Computed values

C14H20N2O10 (P-1) | r2SCAN+rVV10 | elastic constant (C11): 26.7 GPa | elastic constant (C12): 11.8 GPa | elastic constant (C13): 11.6 GPa | elastic constant (C22): 45.0 GPa | elastic constant (C23): 8.0 GPa | elastic constant (C33): 24.1 GPa
AgMnF4·4H2O (P2_1/m) | r2SCAN+U+rVV10 shifted to the HSE06 gap | refractive index at long wavelengths: 1.56 | electronic permittivity: 2.42 | refractive index at 589 nm: 1.59 | birefringence at long wavelengths: 0.072 | birefringence at 589 nm: 0.106 | onset of direct absorption at 1 per μm: 2.89 eV
Cs2IrBr5 (P4/mmm) | revTPSS | magnetic moment: 0.00 μB per atom
ordered Sr0.5Ca0.5Ga2O4 (Imm2) | DFT-r2SCAN | volume: 13.9 Å³ per atom